First-principles data

We ran r2SCAN+rVV10 on K3SbS4 (space group Cmc21) and found that its volume of the conventional unit cell (Z = 4) is 908.2 Å³ and its volume per atom is 28.38 Å³.

When tetragonal lithium manganese fluoride LiMn$_2$F$_5$ (space group I4$_1$/amd, tetragonal) is calculated with r2SCAN+U, the unit cell volume is 457.0 Å³ and the number of formula units Z is 4.

When monoclinic gallium tantalum oxide GaTaO$_4$ (space group C2/m, monoclinic) is calculated with PBEsol, the unit cell volume (24 atoms) is 299.0 Å³.

We ran HSE06 on MnP-type ZrTe (space group Pnma) and found that its unit cell volume (8 atoms) is 193.9 Å³.

We ran r2SCAN on tetragonal tin mercury selenide SnHg$_4$Se$_5$ (space group I$\bar{4}$, tetragonal) and found that its unit cell volume (20 atoms) is 621.3 Å³ and its volume per atom is 31.06 Å³.

We ran r2SCAN on triclinic hafnium zirconium iodide HfZrI$_8$ (space group P$\bar{1}$, triclinic) and found that its unit cell volume is 1755 Å³ and its number of formula units Z is 4.

We ran HSE06 on pyrochlore NbO$_3$Tl and found that its unit cell volume is 1206 Å³ and its number of formula units Z is 16.

We ran r2SCAN+U on rhombohedral calcium titanium oxide Ca$_4$TiO$_5$ (space group R$\bar{3}$m, rhombohedral) and found that its volume of the unit cell (hexagonal axes) is 390.9 Å³ and its number of formula units Z is 3.

When rhombohedral strontium aluminum tin oxide SrAl$_2$SnO$_6$ (space group R32, rhombohedral) is calculated with r2SCAN, the conventional cell volume (hexagonal axes) is 312.2 Å³ and the number of atoms in the cell is 30.

When Co2MnGe (space group Fm-3m) is calculated with LAK, the unit cell volume (16 atoms) is 193.6 Å³.

We ran PBEsol on tetragonal lithium iron arsenide LiFeAs (space group P4/nmm, tetragonal) (remark: doubtful) and found that its unit-cell volume (6 atoms) is 85.45 Å³ and its volume per atom is 14.24 Å³.

We ran r2SCAN on Na2SrSn3O8 (space group R3m) and found that its volume of the unit cell (hexagonal axes, Z = 3) is 604.0 Å³.

We ran r2SCAN+rVV10 on tetragonal sodium gold selenide NaAuSe (space group I4/mmm, tetragonal) and found that its volume of the unit cell (Z = 8) is 690.5 Å³.

When Pd4GeSi3 (space group P21) is calculated with optB88-vdW, the cell volume is 253.3 Å³ and the number of formula units Z is 2.

We ran r2SCAN+U on triclinic lithium tungsten oxide Li$_7$W$_5$O$_{16}$ (space group P1, triclinic) and found that its unit cell volume (28 atoms) is 292.9 Å³ and its volume per atom is 10.46 Å³.

We ran MACE-MPA-0+D3(BJ) (machine-learned potential) on Y2O2BrI (space group #99) (remark: doubtful: it relaxed to a cell whose proportions differ from the given one's by over 8%) and found that its volume of the conventional unit cell is 124.9 Å³ and its number of formula units Z is 1.

We ran r2SCAN on orthorhombic V-Ni-Rh compound V$_4$NiRh$_3$ (space group Amm2, orthorhombic) and found that its unit cell volume (Z = 2) is 209.1 Å³ and its volume per atom is 13.07 Å³.

When monoclinic Ac$_2$H$_2$SSe (space group C2/m, monoclinic) is calculated with PBEsol, the unit-cell volume (12 atoms) is 243.1 Å³.

When monoclinic LiO$_5$SiTa (space group Cc, monoclinic) is calculated with r2SCAN, the volume of the unit cell (Z = 4) is 381.8 Å³.

We ran r2SCAN on Li2SnO3 (space group C2/m) and found that its unit-cell volume is 238.3 Å³, its number of formula units Z is 4 and its volume per atom is 9.930 Å³.

We ran r2SCAN+rVV10 on Zr2SSe3 (space group Pmn21) and found that its volume of the unit cell is 304.2 Å³ and its number of atoms in the cell is 12.

When orthorhombic barium samarium indium selenide Ba$_2$SmInSe$_5$ (space group Cmc2$_1$, orthorhombic) is calculated with PBE+D3, the volume of the unit cell is 1066 Å³ and the number of atoms in the cell is 36.

When low albite (AlNaO$_8$Si$_3$) is calculated with r2SCAN, the conventional cell volume (Z = 2) is 331.2 Å³.

When tetragonal samarium iridium silicide SmIrSi (space group I4$_1$md, tetragonal) is calculated with r2SCAN, the unit cell volume is 245.6 Å³ and the number of atoms in the cell is 12.